Cd5SSe2Te2 (Imm2) / Stillinger-Weber (force field) / cell volume 589.3 Å³ / number of atoms in the cell 20
SrAu2Al intermetallic (Pnma) / DFT (r2SCAN) / volume of the conventional unit cell (Z = 4) 368.6 Å³
manganese carbide (Mn7C) (C2/m) / DFT (r2SCAN) / unit cell volume (32 atoms) 425.9 Å³
Ag2WS4 (I-42m) / DFT (r2SCAN) / unit cell volume (Z = 2) 357.3 Å³
Pt5PdAg2 intermetallic (Fmmm) / PET-OMat-S (machine-learned potential) / volume of the unit cell (Z = 4) 512.1 Å³
CuAsTe (Pnma) / rev-vdW-DF2 / cell volume (12 atoms) 300.1 Å³
Ga3PAsN (Imm2) / r2SCAN+SOC / unit cell volume (Z = 2) 211.5 Å³ / volume per atom 17.63 Å³
lithium aluminum chloride (LiAlCl4) (P-4m2) / PBE+D3 / conventional cell volume 120.7 Å³ / number of atoms in the cell 6
Cs3BiBr6 (P42/m) / r2SCAN+rVV10 / cell volume (20 atoms) 768.0 Å³
YAl2N3 (P3m1) / PET-OMat-S (machine-learned potential) / volume of the conventional unit cell 78.28 Å³ / number of atoms in the cell 6
strontium magnesium nitride (Sr2MgN2) (I4/mmm) / r2SCAN+rVV10 / unit-cell volume 199.3 Å³ / number of formula units Z 2
SnGeSc2Sb2S8 (C222) / PET-OMat-S (machine-learned potential) / unit cell volume 648.0 Å³ / number of atoms in the cell 28
MnSO4 (Cmcm) / r2SCAN+U / unit cell volume (24 atoms) 279.6 Å³
PtPd2Cu6 intermetallic (C2/m) / EAM (force field) / unit cell volume (Z = 2) 226.5 Å³
hafnium tungsten titanium oxide (HfWTi2O8) (Pm) / DFT (PBEsol) / volume of the conventional unit cell (Z = 1) 133.3 Å³
CdZnSe2 (P-4m2) / Stillinger-Weber (force field) / volume of the conventional unit cell 100.4 Å³ / number of formula units Z 1